Computed values

With PBEsol+DMFT, we obtain for Heusler TiFe2Ga (+1.5% (001) biaxial strain, out-of-plane dimension fixed) an electronic specific-heat coefficient γ of 21.000 mJ/(mol K²).
With PBEsol+DMFT, we obtain for TaMo10 in C2/m, #12 an electronic specific-heat coefficient γ of 15.53 mJ/(mol K²).
With PBEsol+DMFT, we obtain for Fe2WCSn in P4/mmm an electronic specific-heat coefficient γ of 110.95 mJ/(mol K²).
Calculations on a (10-10) film of Ti2Sn (about 8 Å thick, with Ga for the outermost Sn) with PBEsol+DMFT yield an electronic specific-heat coefficient γ of 16.641 mJ/(mol K²).
With PBEsol+DMFT, we obtain for a (11-20)-oriented surface of Co3NiCu2 in P-6m2, #187 (t_film = 3.7 Å) an electronic specific-heat coefficient γ of 207.06 mJ/(mol K²).
Calculations on HfNb2MoO6 in R3 (on the lattice of HfV2MoO6) with PBEsol+DMFT yield an electronic specific-heat coefficient γ of 18.60 mJ/(mol K²).
With PBEsol+DMFT, we obtain for B19 TiPt in Pmma, #51 (uniaxial strain ε = +4.5% along [001]) an electronic specific-heat coefficient γ of 5.584 mJ/(mol K²).
Calculations on Co3Ag4Cu in P2/m, #10 with PBEsol+DMFT yield an electronic specific-heat coefficient γ of 268.24 mJ/(mol K²).
Calculations on Fe2CoSn3 in Cmmm, #65 with PBEsol+DMFT yield an electronic specific-heat coefficient γ of 84.90 mJ/(mol K²).
With PBEsol+DMFT, we obtain for MoGeSi in P-62m, #189 an electronic specific-heat coefficient γ of 5.052 mJ/(mol K²).
Calculations on L12 NbAl3 with PBEsol+DMFT yield an electronic specific-heat coefficient γ of 5.520 mJ/(mol K²).
With PBEsol+DMFT, we obtain for Mn3Si4 in I4/mmm, #139 an electronic specific-heat coefficient γ of 13.265 mJ/(mol K²).
Calculations on Co2Al in P63/mmc, #194 with PBEsol+DMFT yield an electronic specific-heat coefficient γ of 26.589 mJ/(mol K²).
Calculations on Fe3CoMn2 in P4/mmm, #123 (pressurized to 2.5 GPa) with PBEsol+DMFT yield an electronic specific-heat coefficient γ of 41.028 mJ/(mol K²).
With PBEsol+DMFT, we obtain for Sc3RhAl3Si2 in P-62m, #189 an electronic specific-heat coefficient γ of 6.588 mJ/(mol K²).
With PBEsol+DMFT, we obtain for ZrNbB4 in Immm an electronic specific-heat coefficient γ of 3.876 mJ/(mol K²).